chalcopyrite cadmium tin diphosphide (#122), +1.5% [110]/[001] shear strain; HISS; lowest q = 0 optical phonon frequency ν_opt (minus sign if imaginary): 67.64 cm⁻¹
Ba2HfFeO6 (#225); DFT-r2SCAN; lowest q = 0 optical phonon frequency ν_opt (minus sign if imaginary): 127.6 cm⁻¹
SrSbNO2 (Ima2); DFT-PBEsol; lowest q = 0 optical phonon frequency ν_opt (minus sign if imaginary): -64.92 cm⁻¹
ordered KCuSe0.25S0.75 (#44), -2.4% isotropic strain within the (010) plane; PET-OMAD-S+D3(BJ) (machine-learned potential); lowest q = 0 optical phonon frequency ν_opt (minus sign if imaginary): 67.02 cm⁻¹
AgSbF6 (R-3), at 12 GPa; PBEsol+D3(BJ); lowest q = 0 optical phonon frequency ν_opt (minus sign if imaginary): 51.90 cm⁻¹
ordered AlP0.625Sb0.375 (#6), (010)-plane biaxial strain: +2.25%, cell clamped out of plane; DFT-PBEsol; lowest q = 0 optical phonon frequency ν_opt (minus sign if imaginary): 43.50 cm⁻¹
SrTiNiAs2 (I-4m2); DFT-r2SCAN; lowest q = 0 optical phonon frequency ν_opt (minus sign if imaginary): 85.78 cm⁻¹
RhPtAl2 (#65), in the unit cell of RhNiAl2; DFT-HSE06 (remark: doubtful: it relaxed to a cell whose proportions differ from the given one's by over 8%); lowest q = 0 optical phonon frequency ν_opt (minus sign if imaginary): 86.60 cm⁻¹
Sc3NiAu2 (#164); SevenNet-0 (machine-learned potential); lowest q = 0 optical phonon frequency ν_opt (minus sign if imaginary): -28.14 cm⁻¹
MgY2Ag (P4/mmm); DFT-PBEsol; lowest q = 0 optical phonon frequency ν_opt (minus sign if imaginary): 91.70 cm⁻¹
ZnAlNO (#26); r2SCAN+D3(BJ)-ATM; lowest q = 0 optical phonon frequency ν_opt (minus sign if imaginary): 106.9 cm⁻¹; one-third of the trace of the high-frequency dielectric tensor: 4.160; directionally averaged long-wavelength refractive index: 2.040
ordered Ba0.5Ca0.5 (#65), in the unit cell of BaSr; WC; lowest q = 0 optical phonon frequency ν_opt (minus sign if imaginary): 67.39 cm⁻¹
InTeS (Cmcm); DFT-PBEsol; lowest q = 0 optical phonon frequency ν_opt (minus sign if imaginary): -61.19 cm⁻¹
TiV5 (#12); DFT-PBEsol; lowest q = 0 optical phonon frequency ν_opt (minus sign if imaginary): 134.3 cm⁻¹
CrNi3As2 (Ibam); PET-OMat-S (machine-learned potential); lowest q = 0 optical phonon frequency ν_opt (minus sign if imaginary): -25.29 cm⁻¹
ordered NaMg0.5Hg0.5F3 (#146), uniaxially strained by -0.5% along [1-100]; DFT-PBEsol; lowest q = 0 optical phonon frequency ν_opt (minus sign if imaginary): 103.5 cm⁻¹; one-third of the trace of the high-frequency dielectric tensor: 2.355; directionally averaged long-wavelength refractive index: 1.535
BaHfSb2 (#166), in the unit cell of BaHfAs2; DFT-HSE06; lowest q = 0 optical phonon frequency ν_opt (minus sign if imaginary): 112.9 cm⁻¹
niobium(II) sulfide (#187), -1% isotropic strain within the (10-10) plane; rev-vdW-DF2; lowest q = 0 optical phonon frequency ν_opt (minus sign if imaginary): 362.1 cm⁻¹
MgVO3 (#63), (100)-plane biaxial strain: +1.6%, cell clamped out of plane; HISS; lowest q = 0 optical phonon frequency ν_opt (minus sign if imaginary): 118.2 cm⁻¹
PtGaGe (#216); PET-OMat-S (machine-learned potential); lowest q = 0 optical phonon frequency ν_opt (minus sign if imaginary): 152.3 cm⁻¹
β-barium fluorozirconate, +1.5% isotropic strain within the (001) plane; DFT-PBEsol; lowest q = 0 optical phonon frequency ν_opt (minus sign if imaginary): 32.07 cm⁻¹
LuCoC2 (Amm2), +0.75% shear strain between [001] and [010]; DFT-HSE06; lowest q = 0 optical phonon frequency ν_opt (minus sign if imaginary): 163.6 cm⁻¹
Pb3Bi2S6 (#166); r2SCAN+rVV10; lowest q = 0 optical phonon frequency ν_opt (minus sign if imaginary): 22.50 cm⁻¹
GeSiC (P3m1), at 3 GPa; DFT-PBEsol; lowest q = 0 optical phonon frequency ν_opt (minus sign if imaginary): 73.95 cm⁻¹
selenium(VI) oxide (#14); rVV10; lowest q = 0 optical phonon frequency ν_opt (minus sign if imaginary): 44.47 cm⁻¹
Sn3S2Se4 (#8), (001)-plane biaxial strain: +1.5%, cell clamped out of plane; r2SCAN+D3(BJ); lowest q = 0 optical phonon frequency ν_opt (minus sign if imaginary): 53.21 cm⁻¹
MgSnS2 (P63mc); DFT (LDA); lowest q = 0 optical phonon frequency ν_opt (minus sign if imaginary): 24.50 cm⁻¹
Lu2Mn3Fe (R-3m); DFT-PBEsol; lowest q = 0 optical phonon frequency ν_opt (minus sign if imaginary): 104.0 cm⁻¹
zirconium chloride (#121), under 2 GPa; HSE06+D3; lowest q = 0 optical phonon frequency ν_opt (minus sign if imaginary): 82.25 cm⁻¹
rutile tantalum(IV) oxide; DFT-PBEsol; lowest q = 0 optical phonon frequency ν_opt (minus sign if imaginary): 102.5 cm⁻¹
K2Na2SiO4 (#12); r2SCAN+D3(BJ); lowest q = 0 optical phonon frequency ν_opt (minus sign if imaginary): -309.8 cm⁻¹
Ba2Ag2S2Se (#12), +1.5% isotropic strain within the (001) plane; SevenNet-l3i5 (machine-learned potential); lowest q = 0 optical phonon frequency ν_opt (minus sign if imaginary): 45.08 cm⁻¹